DFT results

With PBEsol+DMFT, we obtain for tetragonal RhCo2Ni in P4mm, No. 99 an electronic heat capacity coefficient γ of 53.52 mJ/(mol K²).
Calculations on orthorhombic VO2 in Pbca, No. 61 with r²SCAN+U yield an isochoric heat capacity (50 K) of 3.3 J/(mol K), an isochoric heat capacity (100 K) of 16.2 J/(mol K), an isochoric heat capacity (200 K) of 40.8 J/(mol K), an isochoric heat capacity (298 K) of 54.3 J/(mol K), an isochoric heat capacity (600 K) of 68.4 J/(mol K) and an isochoric heat capacity (1000 K) of 72.3 J/(mol K). As measured, V2O4 (P21/c) has a heat capacity of 28.3 cal/(mol K) (298 K).